First-principles data

Calculations on an In0.125Al0.3125Ga0.5625N/InxAl1−xN (x = 0.375) heterostructure, pseudomorphic on ZnO(0001) with HSE06 + SOC yield a calculated band gap of In0.125Al0.3125Ga0.5625N of 3.187 eV.